Calculated properties

HISS+SOC run on Sr₂La₄Sn₃O₂ in #139, (1 0 1) surface, thickness t = 4.8 Å (remark: doubtful: it includes the strain energy of another functional's geometry) finished: surface energy = 0.69 J m⁻²
SG4 run on La₂Hg₆SiGe in #38 finished: calculated band gap Eg = 0.00 eV
HSE06 run on GaNbO₄ in #82, Mg-for-Ga substitution (MgGa), substituted fraction x = 1/4 finished: calculated largest energy gap near the Fermi level = 5.931 eV, calculated E_gap (HOMO-LUMO) = 0.234 eV, total spin magnetic moment of the cell = 1 Bohr magnetons, maximum local spin moment = 0.170 Bohr magnetons
r²SCAN run on Sc₂PtCuAl₄ in #38 finished: real permittivity ε′ at 633 nm = -2.6, ε″(633 nm) = 23
r²SCAN run on Ba₂CrNbSO₅ in #107 (remark: not the ground state) finished: a-axis length = 5.755 Å, lattice constant c = 8.917 Å, calculated density = 5.978 g/cc, average nearest-neighbour interatomic distance = 2.198 Å
r²SCAN+rVV10 with HSE06 band edges run on BaYCuSe₃ in #63, K-for-Ba substitution (KBa), at the chemical potential limit most favorable to the defect finished: formation energy (EF = Eg/2) = -0.38 eV
r²SCAN+rVV10 run on BaSrAuAs in #216, temperature: 300 finished: c-axis phonon thermal conductivity κph at T = 300 K (Boltzmann transport equation, r²SCAN meta-GGA) = 0.97 W/m·K
r²SCAN run on Ti₄PdC₂ in #63 finished: 3d-projected electron count per Ti site in the occupied bands = 2.8, band center ε_3d − EF of occupied Ti states = -2.20 eV, 4d-projected electron count per Pd site in the occupied bands = 9.1, band center ε_4d − EF of occupied Pd states = -4.11 eV, 2p-projected electron count per C site in the occupied bands = 3.4, band center ε_2p − EF of occupied C states = -3.20 eV
HSE06 run on Cd₃ZnS₃Te in #156, -1% [112̄0] uniaxial strain finished: calculated min. direct gap = 0.579 eV
r²SCAN run on BiZrNbO6 in P-31c finished: Nb–O nearest-neighbor distance = 1.99 Å, Zr–O nearest-neighbor distance = 2.09 Å, Bi–O nearest-neighbor distance = 2.39 Å
r²SCAN run on Mg₂RhPd₂Zn₅ in #127 finished: ħω_p (intraband, unscreened) = 4.83 eV, minimum Drude plasma frequency over polarization directions = 4.20 eV, lowest volume plasmon energy Ep = 12.76 eV, negative of the ratio of the real to the imaginary part of the permittivity at 633 nm = 0.02, fraction of incident sunlight absorbed by an opaque specimen = 37 %, VLT (10 nm film) = 24 %
r²SCAN run on FrLiSO₃·2H₂O in #8 finished: ΔE_hull = 47 meV atom⁻¹, calculated density = 3.67 g/cc, formation energy per atom including spin-orbit coupling = -1.462 eV/atom